Calculated properties

Task: estimate the r²SCAN+rVV10 result for RbNaWSe4 (space group P21/m).
Answer: average atomic basin volume of rubidium from Bader analysis 28.7 Å3, average atomic basin volume of sodium from Bader analysis 10.2 Å3, average atomic basin volume of tungsten from Bader analysis 16.9 Å3 and average atomic basin volume of selenium from Bader analysis 39.5 Å3

Q: What does r²SCAN give for Ag2ZnScF7 (space group Imm2)?
A: The crystal density is 4.96 g/cm³.

Task: estimate the PBEsol result for ZrRu3Ge2Si2 (space group Pm).
Answer: volume per atom 14.6 Å3/atom

Task: estimate the r²SCAN result for YZrFe2Ge2C (space group Cm).
Answer: slope of ln(magnetic moment) vs. ln(volume) 1.01 and hydrostatic bulk modulus 129 GPa

Q: What does r²SCAN+rVV10 give for PtVSbS6 (space group C2/m) (remark: the magnetic order is undecided)?
A: The highest magnetic moment on any atom is 1.47 μ_B, the magnetic polarization J is 0.00 T, the abs(P(EF)) is 0.00 % and the min(E_non-FM) − EFM is -2 meV per magnetic atom.

Task: estimate the r²SCAN result for Ca2TiO3 (space group Immm).
Answer: magnetic moment per atom 0.00 μB/atom

Q: What does r²SCAN give for a nearest-neighbor v_Hf–Si_Hf pair in monoclinic HfO2 (space group P21/c) (remark: the host may rearrange around Si_Hf–v_Hf(0); Si_Hf–v_Hf can rearrange into a lower defect)?
A: The transition level (0/-3) above Ev is 0.85 eV.

Q: What does HSE06 with spin–orbit coupling give for p-type transport in PbB4O7 (space group Pmn21)?
A: The Seebeck coefficient S at T = 600 K and doping concentration 1e+18 cm⁻³ is 672 μV/K, the Seebeck coefficient S at T = 600 K and doping concentration 1e+19 cm⁻³ is 474 μV/K, the Seebeck coefficient S at T = 600 K and doping concentration 1e+20 cm⁻³ is 281 μV/K and the Seebeck coefficient S at T = 600 K and doping concentration 1e+21 cm⁻³ is 125 μV/K.

Task: estimate the PBEsol+DMFT result for Mo_Ge in CuAl2-type FeGe2 (1 in 16).
Answer: max. long-lived d moment (PM state) 1.056 μ_B and largest instantaneous d-shell magnetic moment 1.954 μ_B

Task: estimate the r²SCAN+U result for Cs2MnF5 (space group P4/mmm).
Answer: crystal density 3.97 g/cm³ and ΔE vs. competing phases -28 meV/atom

Q: What does r²SCAN+rVV10 give for NpGeI6 (space group C2/m)?
A: The ΔHf is -0.78 eV atom⁻¹.

Measurements on Cu2O (Pn-3m) find a band gap of 2.2 eV (0 K). Measurements on Cu2O (phase not stated) find a band gap of 2.16 eV (77 K, series limit of exciton peaks n = 2 to 5, optical absorption).
Q: What does HSE06 give for Cu2O (space group Cmcm)?
A: The computed Eg^dir is 2.41 eV and the computed band gap with SOC is 1.89 eV.

Q: What does the study of doping limits (r²SCAN, against HSE06's band edges) give for AgGePS (space group Pca21)?
A: The p-type doping limit relative to the valence band maximum is 0.01 eV and the n-type dopability limit below the conduction-band minimum (CBM) is 0.32 eV.

Task: estimate the r²SCAN+U result for CaLaFeTaO6 (space group Pc).
Answer: electron effective mass for density of states calculations 8.8 m_0, effective DOS Nc (T = 300 K) 6.5e+20 per cm³, spacing of the two lowest conduction bands in the spin channel of the CBM 0.00 eV, hole effective mass mh* 9.5 m_0, hole density-of-states effective mass 14 m_0 and effective density of states in the valence band at room temperature 1.3e+21 per cm³

Q: What does r²SCAN give for Mg2CuAu3 (space group Cmmm)?
A: The interband contribution to ε2 at 0.5 eV is 61, the interband contribution to ε2 at 0.75 eV is 30, the interband contribution to ε2 at 1 eV is 22, the interband contribution to ε2 at 1.25 eV is 20, the interband contribution to ε2 at 1.5 eV is 20 and the interband contribution to ε2 at 2 eV is 13.

Q: What does r²SCAN+rVV10 give for C2H6KNO4S2 (space group P21/c)?
A: The CBM effective mass is 0.67 m_0.

Task: estimate the r²SCAN with spin–orbit coupling result for p-type transport in TmPdAs (space group Pnma) (remark: The undoped crystal's own electrons and holes change the coefficient by 10 μV/K or more up to 10¹⁹ per cm³ at 300 K, up to 10²⁰ at 600 K and up to 10²⁰ at 900 K, and the second set's often at heavier doping and lower temperature too. Those values, of which some even have their sign reversed, hang on the gap, and on giving electrons and holes the same relaxation time. r2SCAN usually makes a gap too narrow. In the DFT code and without spin-orbit coupling, HSE06 gives these bands no gap).
Answer: Seebeck coefficient S at T = 900 K and doping concentration 1e+18 cm⁻³ -15 μV/K, Seebeck coefficient S at T = 900 K and doping concentration 1e+19 cm⁻³ -8 μV/K and Seebeck coefficient S at T = 900 K and doping concentration 1e+20 cm⁻³ 47 μV/K

Q: What does r²SCAN+SOC give for SrPtGe3 (space group I4mm)?
A: The volume per atom is 20.6 Å3/atom.

Q: What does r²SCAN give for TiVN2 (space group R-3m)?
A: The crystal density is 5.68 g/cm³, the ΔE vs. competing phases is 27 meV/atom, the cohesive energy Ec is 6.35 eV atom⁻¹ and the density of states at the Fermi level is 0.12 per eV per atom.

Q: What does r²SCAN give for MgV6O15 (space group Cm)?
A: The magnetic polarization J is 0.091 T and the spin polarization ratio at the Fermi level is 100 %.

Task: estimate the LDA result for Ni3PdInBi (space group P-6m2).
Answer: ΔHf 0.04 eV atom⁻¹

Task: estimate the HSE06 with spin–orbit coupling result for ZnSiAsP (space group Cc).
Answer: undoped electrical conductivity over relaxation time along the best-conducting direction at 900 K 0.00011 ×10¹⁸ per Ω m s, undoped σ/τ along the second-best conducting axis at 900 K 9.8e-05 ×10¹⁸ per Ω m s and undoped σ/τ along the least conducting axis at 900 K 8.8e-05 ×10¹⁸ per Ω m s

Q: What does r²SCAN give for Zn2(BO3)(OH) (space group P21)?
A: The second-order elastic constant C46 is 24.9 GPa.

Task: estimate the HSE06 with spin–orbit coupling result for holes in Ca2BN2H (space group Pnma).
Answer: Seebeck coefficient S at T = 600 K and doping concentration 1e+18 cm⁻³ 682 μV/K, Seebeck coefficient S at T = 600 K and doping concentration 1e+19 cm⁻³ 484 μV/K, Seebeck coefficient S at T = 600 K and doping concentration 1e+20 cm⁻³ 296 μV/K and Seebeck coefficient S at T = 600 K and doping concentration 1e+21 cm⁻³ 139 μV/K